Simulation summary

With HSE06, we obtain for V2TiO5 (space group Cmcm) a volume of the conventional unit cell (32 atoms) of 362.8 Å³. Calculations on Zn$_2$SiGeN$_4$ (space group Pc) with MACE-MPA-0 (machine-learned potential) yield a cell volume V of 179.8 Å³ and a number of formula units Z of 2. Calculations on ordered Ti$_2$CS$_{0.5}$Se$_{0.5}$ (space group P$\bar{6}$m2) with LDA yield a conventional cell volume of 98.54 Å³ and a number of atoms in the cell of 8. Calculations on Co3Ir2Si5 (space group P4/mmm) with PET-OMat-S (machine-learned potential) yield a unit cell volume of 118.5 Å³ and a number of formula units Z of 1. With r²SCAN+rVV10, we obtain for Rb$_4$Tl$_4$CaO$_5$ (space group C2/m) a unit cell volume of 654.6 Å³ and a number of formula units Z of 2. Calculations on Fe$_2$RuZnC (space group P4/mmm) with r²SCAN yield a unit cell volume of 58.50 Å³, a number of formula units Z of 1 and a volume per atom of 11.70 Å³. Calculations on Cs$_2$GaH$_4$F (space group P4/mmm) with HSE06 yield a unit cell volume of 165.5 Å³, a number of formula units Z of 1 and a volume per atom of 20.68 Å³. Calculations on LuHOSe (space group P21/m) with MACE-MPA-0+D3(BJ) (machine-learned potential) yield a unit-cell volume (8 atoms) of 122.7 Å³ and a volume per atom of 15.34 Å³. With PET-OMat-S (machine-learned potential), we obtain for In$_3$PAs$_2$ (space group Imm2) a unit cell volume of 342.5 Å³, a number of atoms in the cell of 12 and a volume per atom of 28.54 Å³. With PBEsol, we obtain for Hf$_4$AuS$_8$ (space group F$\bar{4}$3m) a volume of the conventional unit cell of 1121 Å³ and a number of atoms in the cell of 52. Calculations on ordered Sn$_{1.5}$Ge$_{0.5}$O$_3$ (space group R3) with rev-vdW-DF2 yield a unit cell volume (hexagonal axes) of 493.6 Å³ and a number of atoms in the cell of 30. Calculations on Ti$_3$Ni$_4$Sb$_4$ (space group I$\bar{4}$2m) with r²SCAN yield a unit cell volume of 401.5 Å³ and a number of atoms in the cell of 22. With PET-OMAD-S (machine-learned potential), we obtain for HfN (hafnium(III) nitride) (space group P6$_3$/mmc) a unit-cell volume of 45.37 Å³ and a number of atoms in the cell of 4. With HSE06, we obtain for Ba$_2$SSe (space group R$\bar{3}$m) a conventional cell volume (hexagonal axes) of 415.0 Å³, a number of formula units Z of 3 and a volume per atom of 34.58 Å³. Calculations on trirutile V$_2$WO$_6$ with r²SCAN+rVV10 yield a cell volume V of 187.9 Å³ and a number of formula units Z of 2. Calculations on Nb$_2$CoNi$_2$Si$_4$ (space group P3m1) with HSE06 yield a unit cell volume (Z = 1) of 129.2 Å³ and a volume per atom of 14.35 Å³. Calculations on GeSiC (space group Ima2) with r²SCAN+D3(BJ) yield a volume of the conventional unit cell of 161.2 Å³, a number of atoms in the cell of 12 and a volume per atom of 13.43 Å³. Calculations on Ti$_3$FeNi$_{12}$ (space group P4/mmm) with r²SCAN yield a volume of the unit cell of 180.2 Å³ and a number of formula units Z of 1. With HSE06, we obtain for Hf$_5$Co (space group Cmmm) a unit cell volume of 243.2 Å³ and a number of atoms in the cell of 12. Calculations on Ga$_3$Al$_3$NAs$_5$ (space group Pmm2) with PBE yield a volume of the unit cell of 255.6 Å³, a number of formula units Z of 1 and a volume per atom of 21.30 Å³. Calculations on Rb$_3$Na$_2$CuF$_9$ (space group P$\bar{3}$m1) with r²SCAN yield a volume of the conventional unit cell of 227.2 Å³ and a number of atoms in the cell of 15. With HSE06, we obtain for Ti2CuAl3 (space group P3m1) a unit cell volume of 95.49 Å³ and a number of formula units Z of 1. Calculations on PbGe8C (space group Cm) with PET-MAD-S 1.6 (machine-learned potential) yield a unit cell volume (Z = 2) of 446.6 Å³ and a volume per atom of 22.33 Å³. Calculations on Zr$_2$CdZn (space group Fm$\bar{3}$m) with r²SCAN yield a conventional cell volume of 320.2 Å³ and a number of formula units Z of 4.